Computed values

When Ba2InZrS5 (Cmc21) is calculated with r²SCAN+rVV10, the unit cell volume (Z = 4) is 919.4 Å³ and the volume per atom is 25.54 Å³.
When Ca2NH (P-3m1) is calculated with MACE-MPA-0 (machine-learned potential), the volume of the unit cell is 67.42 Å³ and the number of formula units Z is 1.
We ran PET-MAD-S 1.6 (machine-learned potential) on zinc-blende GaSb (F-43m) and found that its volume of the conventional unit cell (8 atoms) is 231.3 Å³.
We ran PET-OMat-S (machine-learned potential) on hcp Cd (P63/mmc) and found that its unit cell volume (2 atoms) is 45.34 Å³ and its volume per atom is 22.67 Å³.
When B2PSb (R3m) is calculated with PBEsol, the unit cell volume (hexagonal axes, 12 atoms) is 176.0 Å³ and the volume per atom is 14.67 Å³.
When SrPd2As2 (I4/mmm) is calculated with r2SCAN, the volume of the conventional unit cell is 209.2 Å³ and the number of formula units Z is 2.
We ran r2SCAN on WPt2 (I4/mmm) and found that its volume of the conventional unit cell is 92.94 Å³, its number of formula units Z is 2 and its volume per atom is 15.49 Å³.
When LaN2 (I4/mcm) is calculated with PBE, the volume of the unit cell is 172.2 Å³ and the number of atoms in the cell is 12.
We ran HSE06 on YGaH6 (Fm-3m) and found that its volume of the conventional unit cell (32 atoms) is 454.8 Å³ and its volume per atom is 14.21 Å³.
When C14 Laves phase TiFe2 (P63/mmc) is calculated with LDA (remark: doubtful), the cell volume (12 atoms) is 138.3 Å³.
We ran r²SCAN+rVV10 on AuVSe2 (P21/m) and found that its cell volume is 171.3 Å³ and its number of atoms in the cell is 8.
We ran r²SCAN+U on MnVO4 (Imma) and found that its unit cell volume (24 atoms) is 253.2 Å³.
We ran PET-MAD-S 1.6 (machine-learned potential) on BaAlInPo4 (P4222) and found that its unit cell volume (14 atoms) is 554.5 Å³.
When ordered Mg0.5Hg0.5Se (P3m1) is calculated with WC, the volume of the conventional unit cell is 113.3 Å³, the number of atoms in the cell is 4 and the volume per atom is 28.31 Å³.
We ran rev-vdW-DF2 on Al6Te2Se3S (P3m1) and found that its volume of the conventional unit cell (12 atoms) is 317.5 Å³.
We ran PBEsol on CdZnO2 (P3m1) and found that its volume of the unit cell is 167.3 Å³ and its number of formula units Z is 3.
When Sn2GeSi7 (R3m) is calculated with PET-OMAD-S (machine-learned potential), the cell volume (hexagonal axes) is 686.2 Å³ and the number of formula units Z is 3.
We ran r2SCAN on M'-type YTaO4 and found that its conventional cell volume (Z = 2) is 147.5 Å³ and its volume per atom is 12.29 Å³.
We ran optB86b-vdW on Y2PtSe (Cmcm) and found that its unit cell volume is 367.8 Å³, its number of atoms in the cell is 16 and its volume per atom is 22.99 Å³.
When MgZn3SeTe3 (Cm) is calculated with PET-OMAD-S (machine-learned potential), the unit cell volume (16 atoms) is 443.6 Å³.
When CaTi4Mo4Sn3B12 (P-3m1) is calculated with PBEsol, the unit-cell volume (Z = 2) is 571.2 Å³.
We ran r²SCAN+rVV10 on Ca5GaBr5 (C2/m) and found that its unit-cell volume is 678.0 Å³, its number of formula units Z is 2 and its volume per atom is 30.82 Å³.
We ran HSE06+D3(BJ) on TeSe3O8 (Ama2) and found that its volume of the conventional unit cell is 704.6 Å³, its number of formula units Z is 4 and its volume per atom is 14.68 Å³.
When LaRuZn4 (Cmmm) is calculated with r2SCAN, the conventional cell volume is 241.2 Å³ and the number of atoms in the cell is 12.
When NaAuH2 (R-3m) is calculated with r²SCAN+D3(BJ), the unit cell volume (hexagonal axes) is 166.9 Å³, the number of atoms in the cell is 12 and the volume per atom is 13.91 Å³.
We ran r2SCAN on Fe3Ni (P63/mmc) (remark: not the ground state) and found that its cell volume V is 94.40 Å³, its number of formula units Z is 2 and its volume per atom is 11.80 Å³.
We ran r²SCAN+rVV10 on Pb4Te3Se (Pm-3m) and found that its cell volume is 263.8 Å³, its number of atoms in the cell is 8 and its volume per atom is 32.97 Å³.
We ran r²SCAN+rVV10 on moncheite (PtTe2) and found that its unit cell volume is 74.93 Å³ and its number of formula units Z is 1.
We ran MACE-MPA-0 (machine-learned potential) on La4Al2O (I4/mmm) and found that its unit cell volume is 392.8 Å³ and its number of formula units Z is 2.
We ran PBEsol on Pd2NCl (P-4m2) and found that its unit cell volume is 59.54 Å³ and its number of formula units Z is 1.
When TiAs2O6F2 (P-3) is calculated with LDA, the unit-cell volume is 147.0 Å³, the number of formula units Z is 1 and the volume per atom is 13.37 Å³.
When Ni2B (I4/mcm) is calculated with PET-OMAD-S (machine-learned potential), the volume of the unit cell is 101.9 Å³ and the number of formula units Z is 4.